{"formula": "selenium trioxide (SeO3)", "sg": "Cmcm", "xc": "r2SCAN+D3(BJ)", "conventional cell volume [Å³]": 301.9, "number of atoms in the cell": 16}
{"formula": "tungsten dichloride dioxide (WO2Cl2)", "sg": "Pmc2_1", "xc": "rVV10", "conventional cell volume [Å³]": 239.7, "number of atoms in the cell": 10, "volume per atom [Å³]": 23.97}
{"formula": "Cd3HfRh8", "sg": "P3m1", "xc": "GGA-PBEsol", "conventional cell volume (12 atoms) [Å³]": 189.4}
{"formula": "Be4PN2", "sg": "Fd-3m", "xc": "r2SCAN meta-GGA", "conventional cell volume (Z = 8) [Å³]": 494.5}
{"formula": "rock-salt LaS", "sg": "Fm-3m", "xc": "vdW-DF-cx", "conventional cell volume [Å³]": 197.0, "number of formula units Z": 4}
{"formula": "BiAlTe3", "sg": "P2_1/m", "xc": "HSE06 hybrid DFT", "conventional cell volume (Z = 2) [Å³]": 380.7}
{"formula": "cubic cesium tin chloride", "xc": "r2SCAN+rVV10", "conventional cell volume (Z = 1) [Å³]": 168.3}
{"formula": "Cu3NbO6", "sg": "Ia-3", "xc": "r2SCAN meta-GGA", "conventional cell volume [Å³]": 866.4, "number of formula units Z": 8}
{"formula": "ScMoB2", "sg": "Amm2", "xc": "r2SCAN meta-GGA", "conventional cell volume (8 atoms) [Å³]": 91.25}
{"formula": "VPt3", "sg": "Pm-3m", "xc": "MEAM (force field)", "conventional cell volume (Z = 1) [Å³]": 57.72}
{"formula": "TaTiN2", "sg": "Pmma", "xc": "optB86b-vdW", "conventional cell volume (8 atoms) [Å³]": 82.69}
{"formula": "Mg2Cd3S2Te3", "sg": "Imm2", "xc": "MACE-MPA-0 (machine-learned potential)", "conventional cell volume [Å³]": 628.1, "number of atoms in the cell": 20}